Simulation summary

r2SCAN+U+rVV10 run on Rb2MnCl4 in I4/mmm finished: Vzz(Rb) = -1.11 ×10²¹ V/m², η of the EFG at Rb = 0.00, abs(CQ) for Rb = 3.58 MHz, highest Rb NQR frequency = 1.79 MHz, Vzz(Mn) = -1.26 ×10²¹ V/m², η of the EFG at Mn = 0.00
DFT-HSE06 run on Hf(S0.7405Se0.2595)2 in P-3m1, disordered solid solution finished: calculated Eg = 1.63 eV
DFT-r2SCAN run on SrScSi4N7 in P63mc, absolute temperature 300 K finished: phonon thermal conductivity = 12 W/mK, monoisotopic lattice thermal conductivity = 12 W/mK, κ_lat (grain size 100 nm) = 7.0 W/mK, thermal diffusivity of the lattice = 5.2 mm²/s, isochoric heat capacity per unit volume = 2.28 MJ/(m³ K), heat-capacity-weighted mean anharmonic linewidth relative to frequency (%) = 0.74
DFT-r2SCAN run on Y6SbP3S2 in C2/m finished: reflectance at a wavelength of 450 nm = 30 %, reflectance at a wavelength of 550 nm = 25 %, reflectance at a wavelength of 633 nm = 23 %, reflectance at a wavelength of 650 nm = 23 %
DFT-r2SCAN run on Ag2CuAsS4 in I-4 finished: electron DOS effective mass = 0.14 m0, effective density of states at the conduction band edge at 300 K = 1.3e+18 cm⁻³, energy separation between the two lowest conduction bands = 1.59 eV, hole mass = 0.94 m0, valence-band density-of-states effective mass = 3.5 m0, valence band effective density of states Nv at 300 K = 1.7e+20 cm⁻³
DFT-r2SCAN run on Na2AlGaS4 in I-4 finished: static relative permittivity = 7.5
r2SCAN+rVV10 run on Ta2W3GeSi9(110) slab in I4mm finished: workfunction = 4.30 eV
DFT-r2SCAN run on AgBiZnO4 in Imma finished: Ag-4d N(EF) per eV per Ag atom = 0.32, Bi-6s N(EF) per eV per Bi atom = 0.001, Bi-6p N(EF) per eV per Bi atom = 0.002, Zn-3d N(EF) per eV per Zn atom = 0.010, O-2p N(EF) per eV per O atom = 0.061
PBEsol+D3 run on K4NaLiB2P4 in Cm, pressure: 3 GPa finished: CBM effective mass = 0.88 m0
r2SCAN+U run on Cr4OF11 in P1 finished: energy above hull (E_hull) = 30 meV/atom, crystallographic density Dx = 3.93 g/cm3
rev-vdW-DF2 run on Au4AgIn in C2/m finished: formation enthalpy = -0.09 eV atom⁻¹
DFT-r2SCAN run on YHf3Rh4 in R-3m finished: Drude plasma frequency = 3.61 eV, rms electron group velocity at EF = 4.62 ×10⁵ m/s, bulk resistivity × electron mean free path = 18.4 ×10⁻¹⁶ Ω m², min. plasma freq. = 3.07 eV, ωp,max = 3.85 eV, ρ0λ along the best axis = 16.6 ×10⁻¹⁶ Ω m²